Calculated properties

rhombohedral Ba4NiFe3O12 (R-3m)
functional: r2SCAN+U
E above hull: 9 meV atom⁻¹
D(EF): 0.13 per eV per atom
band value of the electronic specific heat coefficient: 6.2 mJ/(mol K²)
calculated density: 6.23 g cm⁻³

orthorhombic La4GaSbN (Cmcm)
functional: r2SCAN+rVV10
E above hull: 70 meV atom⁻¹
atomisation energy per atom: 5.01 eV/atom
D(EF): 0.71 per eV per atom
band value of the electronic specific heat coefficient: 11.69 mJ/(mol K²)
calculated density: 6.32 g cm⁻³
formation energy per atom including spin-orbit coupling: -1.074 eV/atom

CuFeSb (P4/nmm)
functional: PBEsol+DMFT
Sommerfeld coefficient γ: 57.87 mJ/(mol K²)

rhombohedral YMn2Cd (R3m)
functional: PBEsol+DMFT
Sommerfeld coefficient γ: 29.304 mJ/(mol K²)

rhombohedral HfNb3C4 (R-3m)
functional: r2SCAN, harmonic
high-to-low edge ratio of the lowest-lying vibrational band gap at the r2SCAN level (1 if no gap opens): 2.05
r2SCAN-calculated energy of zero-point motion: 69.6 meV atom⁻¹
r2SCAN vibrational entropy at 298 K: 148.0 J/(mol K)
volumetric heat capacity at 298 K in the harmonic approximation (r2SCAN): 2.672 MJ/(m³·K)

Na2ScPaS4 (P2/m)
functional: r²SCAN
E above hull: 46 meV atom⁻¹
atomisation energy per atom: 4.89 eV/atom
D(EF): 0.40 per eV per atom
band value of the electronic specific heat coefficient: 7.60 mJ/(mol K²)
calculated density: 4.33 g cm⁻³
formation energy per atom including spin-orbit coupling: -1.840 eV/atom

YbFeNiGe2 (I-4m2)
functional: r²SCAN
E above hull: 41 meV atom⁻¹
atomisation energy per atom: 4.30 eV/atom
D(EF): 0.92 per eV per atom
band value of the electronic specific heat coefficient: 10.85 mJ/(mol K²)
calculated density: 8.81 g cm⁻³
formation energy per atom including spin-orbit coupling: -0.494 eV/atom

rhombohedral CoSbS2 (R-3m)
functional: r²SCAN
E above hull: 56 meV atom⁻¹
atomisation energy per atom: 3.64 eV/atom
D(EF): 0.16 per eV per atom
band value of the electronic specific heat coefficient: 1.48 mJ/(mol K²)
calculated density: 5.37 g cm⁻³
formation energy per atom including spin-orbit coupling: -0.344 eV/atom

orthorhombic TaRh2 (Pnma)
functional: PBEsol+DMFT
Sommerfeld coefficient γ: 3.093 mJ/(mol K²)

tetragonal YIn(AsO4)2 (I-4m2)
functional: r²SCAN
molar heat capacity at constant volume at 50 K: 35 J/(mol K)
molar heat capacity at constant volume at 100 K: 100 J/(mol K)
molar heat capacity at constant volume at 200 K: 178 J/(mol K)
molar heat capacity at constant volume at 298 K: 220 J/(mol K)
molar heat capacity at constant volume at 600 K: 271 J/(mol K)
molar heat capacity at constant volume at 1000 K: 288 J/(mol K)

TiMnSb (P4/nmm)
functional: PBEsol+DMFT
Sommerfeld coefficient γ: 5.268 mJ/(mol K²)

Mg14FeSb (P-6m2)
functional: r²SCAN
E above hull: 117 meV atom⁻¹
atomisation energy per atom: 1.91 eV/atom
D(EF): 0.41 per eV per atom
band value of the electronic specific heat coefficient: 15.5 mJ/(mol K²)
calculated density: 2.48 g cm⁻³
formation energy per atom including spin-orbit coupling: 0.036 eV/atom